DFT results

Task: estimate the PET-OMat-S (machine-learned potential) result for CaC4O4 in I41/amd.
Answer: conventional cell volume (36 atoms) 501.0 Å³

Task: estimate the GGA-PBE result for W3GeSi5 in Fmm2.
Answer: unit cell volume (36 atoms) 502.9 Å³

Task: estimate the r2SCAN+U+rVV10 result for CsSn2VBr8 in P-1.
Answer: volume of the unit cell 399.4 Å³ and number of atoms in the cell 12

Q: What does r²SCAN give for Nb5W4 in I4/mmm?
A: The cell volume is 304.9 Å³ and the number of atoms in the cell is 18.

Q: What does r²SCAN give for Ba2FeO3 in Immm (remark: doubtful)?
A: The cell volume V is 210.0 Å³ and the number of atoms in the cell is 12.

Q: What does HSE06+D3 give for TiAs2O6ClF in P3?
A: The conventional cell volume is 187.6 Å³ and the number of formula units Z is 1.

Task: estimate the rVV10 result for CuAgAl2C2O2Cl8 in P1.
Answer: cell volume 376.3 Å³ and number of atoms in the cell 16

Q: What does r2SCAN+D4 give for Si(CN)F3 in R3m?
A: The unit-cell volume (hexagonal axes, 18 atoms) is 261.0 Å³ and the volume per atom is 14.50 Å³.

Q: What does r²SCAN give for In7Sb2 in P-31m?
A: The cell volume V (9 atoms) is 242.2 Å³.

Q: What does HSE give for Li3SbNi2O6 in C2/m?
A: The volume of the conventional unit cell (24 atoms) is 223.9 Å³.

Task: estimate the PET-OMAD-S (machine-learned potential) result for ZrGeO4 in Cmmm.
Answer: unit cell volume (Z = 2) 133.2 Å³ and volume per atom 11.10 Å³

Q: What does TM give for Hf3In in P63/mmc?
A: The cell volume V is 169.5 Å³, the number of formula units Z is 2 and the volume per atom is 21.19 Å³.

Task: estimate the SevenNet-0 (machine-learned potential) result for pyrophanite (manganese metatitanate).
Answer: volume of the conventional unit cell (hexagonal axes) 337.5 Å³, number of formula units Z 6 and volume per atom 11.25 Å³

Task: estimate the GGA-PBE result for LaY4N5 in R-3m.
Answer: unit cell volume (hexagonal axes) 464.8 Å³ and number of atoms in the cell 30

Q: What does GGA-PBEsol give for B2 CdAu in Pm-3m?
A: The unit-cell volume is 36.54 Å³ and the number of formula units Z is 1.

Task: estimate the r²SCAN result for FePtSi2 in P4/mmm.
Answer: conventional cell volume 50.46 Å³, number of formula units Z 1 and volume per atom 12.62 Å³

Task: estimate the rVV10 result for Hg3SbAs2P3 in P31m.
Answer: unit cell volume 248.5 Å³ and number of atoms in the cell 9

Q: What does GGA-PBE give for Na2HfWO6 in C2?
A: The cell volume (Z = 2) is 282.1 Å³.

Q: What does GGA-PBEsol give for Ag2TaPO6 in C2/m?
A: The volume of the unit cell is 534.9 Å³ and the number of formula units Z is 4.

Q: What does r²SCAN give for CoSn-type PtTl?
A: The conventional cell volume (6 atoms) is 131.2 Å³.

Q: What does LDA give for NaSb3O4Br2 in Amm2?
A: The volume of the unit cell is 345.9 Å³ and the number of atoms in the cell is 20.

Task: estimate the r2SCAN+U result for CoVO4 in I41md.
Answer: volume of the conventional unit cell (24 atoms) 221.0 Å³ and volume per atom 9.210 Å³

Task: estimate the MACE-MPA-0 (machine-learned potential) result for Sr4CaTe5 in I4/mmm.
Answer: cell volume 738.7 Å³ and number of formula units Z 2

Task: estimate the r²SCAN result for Sr2Ag2RuO6 in C2/m.
Answer: unit cell volume 394.2 Å³ and number of atoms in the cell 22